{"formula": "Li4WO5 (lithium tungsten oxide)", "sg": "P-1", "case": "v_O, atomic position 2i: 0.28, 0.01, 0.25", "xc": "r²SCAN with HSE06 band edges", "remark": "further charges may be stable", "ZPL for capture of a valence-band hole (initial charge state +1) [eV]": 3.77, "Franck–Condon shift for hole capture at charge +1 [eV]": 1.34, "average phonon energy for hole capture in charge state +1 [meV]": 65, "Huang–Rhys factor (lower bound) for hole capture in the +1 charge state": 20.7, "classical hole capture barrier from the configuration coordinate diagram (initial charge +1) [eV]": 1.10, "photoluminescence peak energy for radiative recombination of a valence-band hole with the defect in charge state +1 [eV]": 2.43}
{"formula": "Sc2CrAuC (scandium chromium gold carbide)", "sg": "P4/mmm", "xc": "r2SCAN meta-GGA", "abs. cross section per particle volume (small sphere in water, 400–700 nm) [μm²/μm³]": 18, "abs. cross section per particle volume (small sphere in water, 700–1350 nm) [μm²/μm³]": 7.4}
{"formula": "Rb3PbGe2Cl9", "sg": "P-3m1", "xc": "r²SCAN+rVV10", "basal-plane hole effective mass [m₀]": 0.13, "c-axis hole mass mh,c [m₀]": 0.12}
{"formula": "CaY2Pd3Al3 intermetallic", "sg": "Amm2", "xc": "r2SCAN meta-GGA", "real part of the relative permittivity at 633 nm": -4.4, "imaginary permittivity ε″ at 633 nm": 12}
{"formula": "Tl2PuCl6 (thallium plutonium chloride)", "sg": "C2/m", "xc": "r²SCAN+rVV10", "effective valence band density of states (300 K) [cm^-3]": 5e+20, "splitting between the top valence band and the next same-spin band [eV]": 0.07, "depth of the opposite-spin valence-band top below the VBM [eV]": 0.50}
{"formula": "Ag4PtSe3 (silver platinum selenide)", "sg": "P63/mmc", "xc": "r²SCAN+rVV10", "E_form [eV/atom]": 0.0}
{"formula": "K2SnTeO6", "sg": "R3", "xc": "HSE06 hybrid DFT", "average volume per atom [A^3/atom]": 16}
{"formula": "La2WTe6O18", "sg": "P3c1", "xc": "r²SCAN+rVV10", "La 5d PDOS per atom integrated over occupied states": 1.1, "centroid of the occupied La 5d PDOS (E_VBM = 0) [eV]": -3.35, "La 4f PDOS per atom integrated over occupied states": 0.2, "centroid of the occupied La 4f PDOS (E_VBM = 0) [eV]": -2.35, "W 5d PDOS per atom integrated over occupied states": 3.1, "centroid of the occupied W 5d PDOS (E_VBM = 0) [eV]": -4.23}
{"formula": "FrNbS4 (francium niobium sulfide)", "sg": "C2/c", "xc": "r²SCAN+rVV10 shifted to the HSE06 gap", "refractive index n at 23° from [100] (λ = 589 nm)": 2.26, "refractive index n for 589 nm light polarised at 24° to the c axis": 2.59, "refractive index along the b axis at 589 nm": 3.09}
{"formula": "YScAu intermetallic", "sg": "P-62m", "xc": "r2SCAN meta-GGA", "unscreened intraband plasma energy [eV]": 1.86, "minimum unscreened plasma energy over polarizations [eV]": 1.55, "lowest plasmon frequency [eV]": 12.29, "negative of the ratio of the real to the imaginary part of the permittivity at 633 nm": 0.23, "opaque-surface solar absorptance α_sol [%]": 47, "fraction of daylight transmitted by a 10-nm-thick film [%]": 36}
{"formula": "β-nickel pyrophosphate", "case": "(11-1) surface, outermost layer 2 O, subsurface P", "xc": "r²SCAN+U", "computed electronic band gap of the surface [eV]": 2.89}
{"formula": "Se2S", "sg": "C2", "xc": "r²SCAN and r²SCAN+rVV10", "largest linear electro-optic coefficient [pm/V]": 14.4, "maximum n³r [pm/V]": 257, "maximum electro-optic figure of merit n³r/ε (ε along the field) [pm/V]": 34.8}
{"formula": "layered perovskite Ca3Ti2O7", "xc": "HSE06 hybrid DFT", "magnetic moment per atom [Bohr magnetons per atom]": 0.0}
{"formula": "Ni4CuAl3", "sg": "P4/mmm", "xc": "r2SCAN meta-GGA", "reflectivity (450 nm) [%]": 44, "reflectivity (550 nm) [%]": 52, "reflectivity (633 nm) [%]": 58, "reflectivity (650 nm) [%]": 59}
{"formula": "CdPb2S3 (cadmium lead sulfide)", "sg": "Immm", "xc": "AM05", "directionally averaged hole effective mass (harmonic mean) [m₀]": 0.267}
{"formula": "Rb2CuCdF6 (rubidium copper cadmium fluoride)", "sg": "P4/mmm", "xc": "r2SCAN meta-GGA", "magnetic moment per atom [Bohr magnetons per atom]": 0.0}
{"formula": "BaZn2 intermetallic", "sg": "C2/m", "xc": "r2SCAN meta-GGA", "average atomic basin volume of barium from Bader analysis [Å^3]": 31.0, "average atomic basin volume of zinc from Bader analysis [Å^3]": 26.8}
{"formula": "Cu2HgSiS4", "sg": "Pmn21", "case": "absolute temperature 300 K", "xc": "r2SCAN meta-GGA", "wavenumber below which vibrational modes carry 50% of the heat current [cm^-1]": 25, "wavenumber below which vibrational modes carry 90% of the heat current [cm^-1]": 68}
{"formula": "PbPo", "sg": "F-43m", "xc": "PET-MAD-S 1.6 (machine-learned potential)", "remark": "without LO-TO splitting", "ω_max(Γ) [cm^-1]": 89}
{"formula": "In3Te2Se2", "sg": "C2/m", "xc": "r²SCAN+rVV10", "average volume per atom [A^3/atom]": 28}
{"formula": "Na3Bi2PuTe6 (sodium bismuth plutonium telluride)", "sg": "C2/m", "xc": "HSE06 hybrid DFT", "computed band gap [eV]": 2.1}
{"formula": "AuTeCl7", "sg": "P-1", "xc": "r²SCAN+rVV10", "average atomic basin volume of gold from Bader analysis [Å^3]": 19.9, "average atomic basin volume of tellurium from Bader analysis [Å^3]": 18.4, "average atomic basin volume of chlorine from Bader analysis [Å^3]": 29.7}
{"formula": "Si2As2O7", "sg": "P-1", "xc": "r²SCAN+rVV10", "E_hull [meV/atom]": 56, "cohesive energy of the solid [eV/atom]": 5.45, "volumetric mass density [g/cm^3]": 3.36}
{"formula": "La3Rh8Pd", "sg": "R-3m", "xc": "r2SCAN meta-GGA", "zz component of the Pd electric-field-gradient tensor in its principal axis system [×10²¹ V/m²]": -12.2, "palladium electric field gradient (EFG) asymmetry parameter": 0.00, "magnitude of e²qQ/h at the Pd site [MHz]": 195, "highest Pd NQR frequency [MHz]": 58.5}
{"formula": "RbZnAs (rubidium zinc arsenide)", "sg": "P63/mmc", "xc": "PET-MAD-S 1.6+D3(BJ) (machine-learned potential)", "elastic constant C44 [GPa]": 17.43, "highest Γ-point phonon frequency of the simulation cell [cm^-1]": 239.6, "Poisson's ratio νH in the Hill approximation": 0.211, "aggregate compressional wave velocity VP [km s⁻¹]": 3.969, "polycrystalline shear wave velocity [km s⁻¹]": 2.403, "ΘD (elastic) [K]": 261.6}
{"formula": "AuSbSe", "sg": "C2/c", "xc": "r²SCAN+rVV10", "11 component of the elastic stiffness tensor in Voigt notation [GPa]": 91.3, "12 component of the elastic stiffness tensor in Voigt notation [GPa]": 38.0, "13 component of the elastic stiffness tensor in Voigt notation [GPa]": 17.8, "22 component of the elastic stiffness tensor in Voigt notation [GPa]": 45.9, "23 component of the elastic stiffness tensor in Voigt notation [GPa]": 13.6, "33 component of the elastic stiffness tensor in Voigt notation [GPa]": 126}
{"formula": "V3Se2 (vanadium selenide)", "sg": "I4/mmm", "xc": "r²SCAN+rVV10", "DOS within ~0.2 eV of EF [states/eV per atom]": 0.611}
{"formula": "C12H13Cl3N4O", "sg": "P-1", "xc": "r²SCAN+rVV10", "energy separation between the two highest valence bands [eV]": 0.01}
{"formula": "rhombohedral LaAlO3(01-12)/orthorhombic SrCO3(101) stack", "xc": "r²SCAN+rVV10", "shortest interatomic distance across the interface [Å]": 2.29}
{"formula": "Cs2Ce(BO3)2", "sg": "R-3m", "xc": "r²SCAN + spin-orbit coupling", "valence-band spin splitting [meV]": 0.00, "k-linear spin-splitting coefficient of the valence band [eV Å]": 0.00, "spin splitting ΔCB [meV]": 0.00, "spin-splitting coefficient αCB [eV Å]": 0.00}
{"formula": "PdCdAs", "sg": "I4/mmm", "xc": "r2SCAN meta-GGA", "logarithmic average phonon frequency ω_log in r2SCAN [meV]": 11.5, "λep⟨(ħω)²⟩ with the r²SCAN functional [meV²]": 71}
{"formula": "Ba2Cr3As2O2", "sg": "I4/mmm", "case": "neutral Ba vacancy, Ba-rich", "xc": "r2SCAN meta-GGA", "unrelaxed formation energy E_f [eV]": 5.27}